DFT results

1. SrCo4Si6 (I-42m): DFT (r2SCAN) E_form -0.31 eV atom⁻¹
2. InGaAlSb3 (P3m1): DFT (LDA) E_form -0.10 eV atom⁻¹
3. MgYNO (P4/mmm): MACE-MPA-0 (machine-learned potential) E_form -2.12 eV atom⁻¹
4. VRhGa2 (P-3m1): DFT (r2SCAN) E_form -0.45 eV atom⁻¹
5. Sr2Zn3Ga (Fmmm): DFT (r2SCAN) E_form -0.33 eV atom⁻¹
6. ScGeSb (P4/nmm): DFT (r2SCAN) E_form -0.54 eV atom⁻¹
7. Li4ZrF8 (Pnma): DFT (r2SCAN) E_form -3.54 eV atom⁻¹
8. Y5ScWO12 (P1): DFT (r2SCAN) E_form -3.62 eV atom⁻¹
9. ScRu2Sn (P4/mmm): DFT (r2SCAN) E_form -0.45 eV atom⁻¹
10. BaTi12S16 (Cm): DFT (r2SCAN) E_form -1.73 eV atom⁻¹
11. BiNbO4 (C2221): DFT (r2SCAN) E_form -2.16 eV atom⁻¹
12. ZrAuZn4 (P6/mmm): DFT (PBEsol) E_form -0.29 eV atom⁻¹
13. In5P4Sb (Cm): PET-OMAD-S (machine-learned potential) E_form -0.16 eV atom⁻¹
14. C16H12CuN8 (C2/c): r2SCAN+rVV10 E_form 0.10 eV atom⁻¹
15. C19H15O2P (P-1): r2SCAN+rVV10 E_form -0.09 eV atom⁻¹
16. C6N4 (P4_2/mnm): hybrid DFT (HSE06) E_form 0.68 eV atom⁻¹
17. MgO (P6_3/m): SCAN (remark: doubtful: it includes the strain energy of another functional's geometry) E_form -2.87 eV atom⁻¹ [lab value: MgO (NaCl type, Fm-3m): formation enthalpy = -601.7 kJ/mol (298 K)]
18. alpha-TiCr2: PET-OMat-S (machine-learned potential) E_form -0.11 eV atom⁻¹
19. Ba2FeInO6 (P4/mmm): r2SCAN+U E_form -2.15 eV atom⁻¹
20. CsCrO3Cl (Pnma): r2SCAN+rVV10 E_form -1.96 eV atom⁻¹
21. Zr3CuPtNiAl3 (P-6): hybrid DFT (HSE06) (remark: doubtful: it includes the strain energy of another functional's geometry) E_form -0.79 eV atom⁻¹
22. Pd2Ge0.476As0.524 (P-62m), random alloy: DFT (r2SCAN) E_form -0.45 eV atom⁻¹
23. HfZr3Ni2 (P4mm): PET-OMat-S (machine-learned potential) E_form -0.28 eV atom⁻¹
24. TaMo2PtSe8 (P2/m): SOGGA (remark: doubtful: it includes the strain energy of another functional's geometry) E_form -0.41 eV atom⁻¹
25. C15 LaCo2 (Fd-3m): MACE-MPA-0 (machine-learned potential) E_form -0.05 eV atom⁻¹
26. HoInO3 (Pnma): DFT (r2SCAN) E_form -2.84 eV atom⁻¹
27. HfNbNi2 (R3m): DFT (r2SCAN) E_form -0.30 eV atom⁻¹
28. LiSr2ReN4 (P2_1/m): r2SCAN+rVV10 E_form -1.07 eV atom⁻¹
29. Pb2CeCl8 (C2/m): r2SCAN+rVV10 E_form -1.79 eV atom⁻¹
30. K2LiHgCl5 (Cmc2_1): r2SCAN+rVV10 E_form -1.78 eV atom⁻¹
31. AgGa2AsSe2 (I-4m2): r2SCAN+rVV10 E_form -0.47 eV atom⁻¹
32. Fe3As (Pm-3m): DFT (r2SCAN) E_form -0.05 eV atom⁻¹